Within PBE, SnZrPb2O6 (space group Pmm2) is found to have a unit cell volume of 146.2 Å³ and a number of formula units Z of 1.